Computed values

DFT-r2SCAN predicts that Cr3Ir7 (Amm2) has a total spin moment per formula unit of 0.00 μB. DFT-r2SCAN predicts that CuGeAsTe (Pmn2_1, #31) has a total spin moment per formula unit of 0.00 μB. DFT-PBEsol gives LaReSi (P4/nmm, #129) a total spin moment per formula unit of 0.00 μB. vdW-DF2 gives SrCuCd2F8 (Cmmm, #65) (remark: another spin order may be lower) a total spin moment per formula unit of 1.00 μB.